Simulation summary

Calculations on Mg₂Te₃Zn (space group Cmc2₁, orthorhombic) (temperature: 300, grain: 20) with HSE yield a highest principal lattice thermal conductivity at 300 K from the Peierls–Boltzmann equation with the HSE06 hybrid functional of 10.65 W/m·K, an average lattice thermal conductivity without isotope scattering at 300 K from the Boltzmann transport equation using HSE06 of 9.87 W/m·K, a proportion of heat-carrying phonon scattering due to 4-phonon interactions at 300 K (Peierls-Boltzmann equation, HSE06 hybrid functional) of 16.6 %, a HSE06 BTE mean free path Λ50 at 50% thermal conductivity accumulation at 300 K of 199.5 nm, a BTE-calculated a-axis lattice thermal conductivity κL at T = 300 K at the HSE06 level of 8.69 W/m·K and a phononic thermal conductivity κph parallel to the crystallographic b axis at 300 K from the BTE at the HSE06 level of 9.38 W/m·K.
Calculations on a GaSb/In₀.₅₆₂₅Al₀.₄₃₇₅P heterostructure on In₀.₅₆₂₅Ga₀.₄₃₇₅As(110) with HSE06 with spin–orbit coupling yield a conduction band offset ΔEc (positive if lower in GaSb) of -0.0727 eV, a valence band offset ΔEv (positive if lower in In₀.₅₆₂₅Al₀.₄₃₇₅P) of 1.43 eV, a calculated energy gap of GaSb of 0.412 eV and a calculated energy gap of In₀.₅₆₂₅Al₀.₄₃₇₅P of 1.77 eV.
With HSE03, we obtain for F₈MgNi₃ (space group R3̄m, rhombohedral) a largest local magnetic moment (spin contribution) of 1.784 Bohr magnetons.
Calculations on Ca2Y3Ni10Al2 (space group Imm2) with r²SCAN yield a mass density of 5.96 g/cm3, a signed distance to the hull of all other phases (positive above) of 89 meV per atom, a cohesive energy per atom of 4.45 eV/atom and a total DOS at the Fermi energy of 0.38 per eV per atom.
Calculations on Ga₂Ru₂Y (space group I4/mmm, tetragonal) with r²SCAN yield an ωp of 4.32 eV, a square root of the mean-square Fermi velocity of 5.24 ×10⁵ m/s, a ρ0λ product of 14.7 ×10⁻¹⁶ Ω m², a lowest plasma frequency ωp of 1.90 eV, a ħω_p (max) of 5.11 eV and a resistivity scaling figure of merit ρλ for the best axis of 10.5 ×10⁻¹⁶ Ω m².
With r²SCAN, we obtain for ordered Hf₀.₅Zr₀.₅O₂ (space group I4₁md, tetragonal) an electron Fröhlich coupling constant of 2.89, an electron polaron binding energy Ep of 189 meV, a conduction-band polaron mass of 1.8 mₑ and a ⟨ħω_LO⟩ of 63 meV.
Calculations on BiF₅Ge (space group C2/c, monoclinic) with SevenNet-0 (machine-learned potential) yield a heat of formation of -2.2 eV/atom.
With r²SCAN, we obtain for AuC₂CoV₄ (space group P6̄m2, hexagonal) a Co spin moment magnitude (with SOC) of 1.74 Bohr magnetons.
With LDA, we obtain for Pd3Ni3CuAu2In3 (space group P-1) a calculated band gap of 0.0 eV.
With r2SCAN+rVV10, we obtain for Cu₇GeZn₄ (space group Cmmm, orthorhombic) a mass density of 8.77 g/cm3, a signed distance to the hull of all other phases (positive above) of 35 meV per atom, a cohesive energy per atom of 3.36 eV/atom and a total DOS at the Fermi energy of 0.22 per eV per atom.
Calculations on NiRh₆W (space group C2/m, monoclinic) with r²SCAN yield a heat of formation of -0.1 eV/atom.
With r2SCAN+rVV10, we obtain for AlAs a calculated band gap of 1.8 eV. Measurements on AlAs (F-43m) find a band gap of 2.16 eV (approximate).